First-principles data

Compound; Space group; Functional; Undoped electrical conductivity over relaxation time along the a axis at 900 K [×10¹⁸ per Ω m s]; Undoped electrical conductivity over relaxation time along the c axis at 900 K [×10¹⁸ per Ω m s]
CuGaI4; I-4; r2SCAN+SOC; 0.00017; 0.00010